Crystal & Space group & Case & experimental value & Theory & Remark & Result \\
\hline
Cr3 Ge1 Rh4 & I4/mmm, tetragonal & - & - & r2SCAN & - & net magnetic moment μ 0.00 μB per atom \\
Al2 Au3 Ga1 Ta3 Zn3 & P-1, triclinic & - & - & r2SCAN & - & D(E) averaged from about 0.4 eV below to about 0.4 eV above EF 0.382 states/eV per atom \\
Ag1 Bi3 O10 P2 & P1, triclinic & H at an interstitial site & - & r2SCAN with HSE06 band edges & - & unpaired-spin count for q = +1 0.00; unpaired-spin count for q = 0 1; unpaired-spin count for q = -1 0.00 \\
Pd4 Rh4 Te1 Zn6 & P4mm, tetragonal & - & - & r2SCAN & - & compression modulus 162 GPa \\
Se1 Te1 & P1, triclinic & - & - & strained cells' levels (r2SCAN, without spin-orbit coupling) & - & hole deformation potential 2.7 eV \\
Co1 H1 Mn1 Ni1 O6 & Pmn2_1, orthorhombic & - & - & r2SCAN & - & cell volume per atom 8.0 Å³/atom \\
Tl2PbRh2O6 & C2/m & - & - & r2SCAN & - & main component Vzz of the EFG tensor at Tl -11.2 ×10²¹ V/m²; ηQ(Tl) 0.49; main component Vzz of the EFG tensor at Pb 26.8 ×10²¹ V/m²; ηQ(Pb) 0.06; main component Vzz of the EFG tensor at Rh -2.65 ×10²¹ V/m²; ηQ(Rh) 0.09 \\
Mg4 S5 Y1 & I4/mmm, tetragonal & - & - & r2SCAN & - & E_form -1.73 eV per atom \\
Al1 In1 N2 & P3m1, trigonal & - & Al0.5In0.5N (alloy, wurtzite, P63mc): optical gap 2.56 eV (film, sputtered on sapphire, degenerate n-type 10^20-10^21 cm-3, Burstein-Moss shifted) & HSE06 & - & calculated band gap 2.09 eV \\
Mg1 Mo1 O6 Zr1 & P4_2nm, tetragonal & - & - & r2SCAN & - & hole effective mass mh* in the (001) plane 1.9 mₑ; effective mass of holes in the c direction 2.5 mₑ \\
C15 ZrZn2 & Fd-3m, cubic & (100) face & - & r2SCAN & - & WF 3.64 eV \\
Fe1 Se2 Tl1 & C2/m, monoclinic & -3% uniaxial strain along [010], other dimensions held & - & optB86b-vdW & not the ground state; doubtful & D(E) averaged from about 0.2 eV below to about 0.2 eV above EF 0.681 states/eV per atom \\
Ag1 Cr1 O8 P2 & P-1, triclinic & - & - & r2SCAN+U & - & volume scaling exponent of the magnetic moment 0.07; K 56.3 GPa \\
Mg1 Sb1 Sr1 & I4/mmm, tetragonal & on the lattice of CaMgSb & - & PBEsol & - & D(E) averaged from about 0.2 eV below to about 0.2 eV above EF 0.282 states/eV per atom \\
P42/mnm TiO2(110) on F-43m BP(110) & - & - & - & r2SCAN+rVV10 & - & work of separation 0.79 J/m²; shortest nearest-neighbor distance across the interface 1.46 angstrom; potential step due to the interface dipole 0.03 eV \\
MgMnTe4 & P21/c & - & - & r2SCAN+rVV10 & - & average volume of magnesium atoms by Bader partitioning 6.7 Å³; average volume of manganese atoms by Bader partitioning 14.1 Å³; average volume of tellurium atoms by Bader partitioning 37.3 Å³ \\
Er2 K3 Sb1 Te6 & C2/m, monoclinic & - & - & r2SCAN+rVV10 & 4f levels left out & energy above the convex hull 2 meV atom⁻¹; mass density 5.36 g/cm³; formation enthalpy with spin-orbit coupling -1.280 eV per atom \\
Hf1 Mg1 N2 & R-3m, rhombohedral & - & - & r2SCAN & - & static εr 42.9 \\
KIn(C2O4)2·4H2O & I4_1/a, tetragonal & - & - & r2SCAN+rVV10 & elastically unstable & single-crystal elastic constant C11 110 GPa; single-crystal elastic constant C12 29.4 GPa; single-crystal elastic constant C13 20.1 GPa; single-crystal elastic constant C33 49.3 GPa; single-crystal elastic constant C44 15.5 GPa; single-crystal elastic constant C66 -0.1 GPa \\
O-Al-Hf glass (25 at.% Al and 12.5 at.% Hf, balance O) & - & substitutional Ir on the Al site, mean over sites & - & r2SCAN & the same calculation in HSE06 failed its lab check; a learned potential made the glass & (2+/1+) defect level above the top of the valence band 0.69 eV; (1+/0) defect level above the top of the valence band 1.46 eV; (0/1−) defect level above the top of the valence band 2.54 eV; (1−/2−) defect level above the top of the valence band 2.95 eV; (0/2−) defect level above the top of the valence band 2.74 eV \\
Ir3 Ni1 Si2 & P-4m2, tetragonal & - & - & r2SCAN & - & compression modulus 249 GPa \\
CsSnSb & P3m1 & temperature: 600, bands: hse06, carriers: holes, doping: 19 & - & r2SCAN's bands fitted to HSE06's (with spin-orbit coupling) & - & HSE06+SOC band gap of the bands used 0.27 eV \\
LaMnSb2 & P4/nmm & - & - & r2SCAN+rVV10 & - & E_form -0.86 eV per atom \\
BaSrGa2Se5 & P21/c & - & - & r2SCAN & - & E_form -1.49 eV per atom \\